Task: estimate the DFT (PBEsol) result for NaCl-type SrS.
Answer: average lattice thermal conductivity at 300 K 12.72 W/(m·K) and average κ_L at 300 K (isotopically pure) 12.84 W/(m·K)

Task: estimate the DFT (r2SCAN) result for Au2Sb (space group No. 164).
Answer: theoretical density 12.95 g/cm^3, ΔE vs. competing phases 47 meV atom⁻¹, cohesion energy 3.11 eV atom⁻¹ and density of states at the Fermi level 0.39 per eV per atom